monoclinic Ag2CdSiTe3S [Cm, No. 8]; r2SCAN + SOC (remark: The undoped crystal's own electrons and holes change the coefficient by 10 μV/K or more up to 10¹⁹ per cm³ at 900 K, and the second set's often at heavier doping and lower temperature too. Those values hang on the gap, and on giving electrons and holes the same relaxation time. r2SCAN usually makes a gap too narrow. HSE06 gives these bands a gap of 1.13 eV); ratio of electrical conductivity to relaxation time at 600 K without doping: 0.0042 ×10¹⁸ per Ω m s; ratio of electrical conductivity to relaxation time at 900 K without doping: 0.079 ×10¹⁸ per Ω m s